Computed values

Within r2SCAN, Mg<sub>3</sub>Rh<sub>3</sub>Ga<sub>2</sub>B (P-62m, No. 189) is found to have an average interband dielectric loss factor ε″ over the 800–2500 nm band of 43.